Computed values

Task: estimate the optPBE-vdW result for BaCa2Cu2In2 (No. 166).
Answer: cell volume V (hexagonal axes, Z = 3) 622.0 Å³

Q: What does EAM (force field) give for WMo (Cmm2)?
A: The unit-cell volume (16 atoms) is 253.0 Å³.

Task: estimate the HSE06 result for W2MoAl (Ama2).
Answer: unit-cell volume 242.2 Å³ and number of formula units Z 4

Q: What does r²SCAN give for Sn5Ge10Pb (No. 156)?
A: The cell volume (16 atoms) is 442.8 Å³ and the volume per atom is 27.67 Å³.

Q: What does PET-OMat-S (machine-learned potential) give for Zr8In4Zn3Ga (No. 139)?
A: The cell volume is 653.9 Å³ and the number of formula units Z is 2.

Task: estimate the r2SCAN+rVV10 result for 1T-HfSe2 (P-3m1).
Answer: conventional cell volume 75.58 Å³ and number of formula units Z 1

Task: estimate the revPBE result for cubic SrTiO3 (No. 221).
Answer: conventional cell volume (5 atoms) 62.20 Å³

Task: estimate the PBEsol result for CaSrTi2O6 (P4/mmm).
Answer: unit cell volume 115.9 Å³, number of atoms in the cell 10 and volume per atom 11.59 Å³

Task: estimate the r²SCAN result for Sc4Bi3Se (No. 166).
Answer: volume of the unit cell (hexagonal axes) 608.2 Å³ and number of atoms in the cell 24

Q: What does PBEsol give for La2TaNbSe8 (No. 5)?
A: The volume of the conventional unit cell is 617.7 Å³ and the number of atoms in the cell is 24.

Q: What does HISS+SOC give for MgP2O6 (No. 12)?
A: The unit cell volume (18 atoms) is 202.2 Å³.

Q: What does PBEsol give for SiC (Amm2)?
A: The unit cell volume (Z = 8) is 174.0 Å³.

Q: What does r²SCAN give for In5GaSb6 (No. 21)?
A: The unit-cell volume is 818.7 Å³, the number of formula units Z is 2 and the volume per atom is 34.11 Å³.

Task: estimate the vdW-DF-cx result for θ-TaN (P-6m2).
Answer: unit cell volume 21.46 Å³, number of atoms in the cell 2 and volume per atom 10.73 Å³

Task: estimate the r²SCAN result for MgGePAs (No. 24).
Answer: cell volume V (Z = 4) 372.9 Å³ and volume per atom 23.30 Å³

Q: What does r²SCAN give for Li3PrPm2Se6 (No. 12)?
A: The unit cell volume is 596.6 Å³, the number of formula units Z is 2 and the volume per atom is 24.86 Å³.

Q: What does vdW-DF-cx give for Ta2WMo (No. 225)?
A: The unit cell volume is 265.2 Å³, the number of atoms in the cell is 16 and the volume per atom is 16.58 Å³.

Q: What does PET-OMat-S (machine-learned potential) give for Ba2CuWSe6 (I4/m)?
A: The unit cell volume is 532.0 Å³ and the number of atoms in the cell is 20.

Q: What does r²SCAN give for PbNiF6 (No. 148)?
A: The unit cell volume (hexagonal axes) is 320.6 Å³ and the number of atoms in the cell is 24.

Q: What does r²SCAN give for Nb2WMn (No. 225)?
A: The unit cell volume (16 atoms) is 257.9 Å³ and the volume per atom is 16.12 Å³.

Task: estimate the r²SCAN result for Sn2Zn3SSe4 (No. 8).
Answer: volume of the unit cell (20 atoms) 447.4 Å³

Task: estimate the r²SCAN result for Cd2AsI (No. 187).
Answer: unit-cell volume 109.8 Å³, number of formula units Z 1 and volume per atom 27.45 Å³

Q: What does r²SCAN give for Co6HfGe4 (No. 187)?
A: The volume of the conventional unit cell is 138.5 Å³ and the number of formula units Z is 1.

Q: What does r²SCAN give for CsIn(SO4)2 (P-3)?
A: The volume of the unit cell (Z = 1) is 193.0 Å³ and the volume per atom is 16.08 Å³.

Q: What does r2SCAN+rVV10 give for Ba3GeO (Pnma)?
A: The unit-cell volume is 609.6 Å³ and the number of formula units Z is 4.

Task: estimate the r²SCAN result for CuBe3S4 (I-42m).
Answer: unit cell volume 242.9 Å³ and number of atoms in the cell 16

Q: What does optB86b-vdW give for CaHN (No. 62)?
A: The unit cell volume (12 atoms) is 133.7 Å³.

Task: estimate the r²SCAN result for CoRuSi2 (P21).
Answer: cell volume V (Z = 2) 96.08 Å³ and volume per atom 12.01 Å³

Q: What does LDA give for TaRuAgCo (Pmmm)?
A: The unit cell volume is 55.11 Å³ and the number of atoms in the cell is 4.

Q: What does r²SCAN give for ScNbCo4 (No. 216)?
A: The volume of the conventional unit cell (24 atoms) is 303.1 Å³.

Task: estimate the PET-OMat-S (machine-learned potential) result for CdZn5S4Se2 (No. 156).
Answer: cell volume V (12 atoms) 267.2 Å³

Task: estimate the PBEsol result for MgZnTe2 (No. 160).
Answer: unit cell volume (hexagonal axes) 365.6 Å³ and number of formula units Z 3